Calculated properties

With DFT-HSE06, we obtain for ScAu2NiB (P4/mmm) a conventional cell volume (Z = 1) of 75.36 Å³.

Calculations on Co₂NiGe₂ (R3m) with optPBE-vdW yield a conventional cell volume (hexagonal axes, 15 atoms) of 185.6 Å³ and a volume per atom of 12.38 Å³.

With PBE+D3(BJ), we obtain for NaI (sodium iodide) (I4₁/amd) a conventional cell volume (8 atoms) of 279.1 Å³.

Calculations on Ti2NiPd6 (Fmmm) with DFT-r2SCAN yield a conventional cell volume of 522.7 Å³ and a number of atoms in the cell of 36.

With DFT-HSE06, we obtain for LiAgC₂ (P6̄m2) a conventional cell volume (4 atoms) of 67.77 Å³ and a volume per atom of 16.94 Å³.

Calculations on anti-K2NiF4-type Ca₄Sb₂O with DFT (LDA) yield a conventional cell volume (Z = 2) of 336.8 Å³ and a volume per atom of 24.06 Å³.

With optB88-vdW, we obtain for HfTiS4 (P-3m1) a conventional cell volume of 125.0 Å³ and a number of formula units Z of 1.

Calculations on Pu₂TaRh₉ (P3̄m1) with DFT (LDA) yield a conventional cell volume of 175.1 Å³ and a number of atoms in the cell of 12.